DFT results

We ran DFT-r2SCAN on TiGaAlGe [I-4m2] and found that its bulk modulus is 116 GPa. When NaCl-type tin arsenide is calculated with PET-OMAD-S (machine-learned potential), the bulk modulus is 69 GPa. We ran DFT-PBEsol on LaPdPb2 [P4/mmm] and found that its bulk modulus is 73 GPa. We ran PET-OMAD-S (machine-learned potential) on CuAu-ordered Al0.5Ga0.5As [P-4m2, no. 115] and found that its bulk modulus is 65 GPa. We ran DFT-r2SCAN on AlInN2 [P-4m2] and found that its bulk modulus is 173 GPa. We ran DFT-r2SCAN on β-manganese dioxide [P4_2/mnm, no. 136] and found that its bulk modulus is 256 GPa. Experimentally, it has a bulk modulus of 260 GPa (pyrolusite, isothermal). When anti-Ruddlesden–Popper Ca4As2O [I4/mmm, no. 139] is calculated with DFT-r2SCAN, the bulk modulus is 62 GPa. When HfTaIr4B4 (hafnium tantalum iridium boride) [P1, no. 1] is calculated with DFT-r2SCAN, the bulk modulus is 294 GPa. We ran DFT-PBEsol on niobium iron antimonide [F-43m, no. 216] (P = 3 GPa) and found that its bulk modulus is 198 GPa. When LuCo4P3 (lutetium cobalt phosphide) [P4/mmm, no. 123] is calculated with DFT-r2SCAN, the bulk modulus is 193 GPa. We ran DFT-PBEsol on Ta3Mo intermetallic [Fm-3m, no. 225] and found that its bulk modulus is 226 GPa. When MgAl2GeN4 [I-4] is calculated with DFT-PBEsol, the bulk modulus is 183 GPa. We ran DFT-PBEsol on AlTi intermetallic [P6_3/mmc, no. 194] and found that its bulk modulus is 111 GPa. In experiments on AlTi (γ, P4/mmm), the bulk modulus is 111 GPa. We ran DFT-r2SCAN on lithium tantalate [R-3c, no. 167] and found that its bulk modulus is 165 GPa. When LiTaO3 (trigonal, R3c) is measured, the bulk modulus is 126.36 GPa (298 K, adiabatic, Hill average of single-crystal elastic constants). We ran DFT-PBEsol on ScYN2 [R3m] and found that its bulk modulus is 131 GPa. When La3Y3TaNbSe14 [P1, no. 1] is calculated with MACE-MPA-0 (machine-learned potential), the bulk modulus is 38 GPa. When WVN (tungsten vanadium nitride) [P4/nmm, no. 129] is calculated with DFT-PBEsol, the bulk modulus is 325 GPa. We ran DFT-PBEsol on wurtzite aluminum nitride and found that its bulk modulus is 202 GPa. As measured, it has a bulk modulus of 220 GPa (wurtzite). When cesium magnesium iodide [P6_3/mmc, no. 194] is calculated with r²SCAN+rVV10, the bulk modulus is 15 GPa. We ran DFT-PBEsol on Ti2TaRu3 intermetallic [P4/mmm, no. 123] and found that its bulk modulus is 244 GPa. We ran PET-OMAD-S (machine-learned potential) on NiAs-type PtSn [P6_3/mmc, no. 194] (P = 6 GPa) and found that its bulk modulus is 169 GPa. When Mg2NbNiB4 (magnesium niobium nickel boride) [R-3m, no. 166] is calculated with DFT-r2SCAN, the bulk modulus is 151 GPa. When Li6MnCl8 (lithium manganese chloride) [Fm-3m, no. 225] is calculated with DFT-r2SCAN, the bulk modulus is 31 GPa. We ran DFT-r2SCAN on CaGa2N2 (calcium gallium nitride) [P6_3/mmc, no. 194] and found that its bulk modulus is 135 GPa.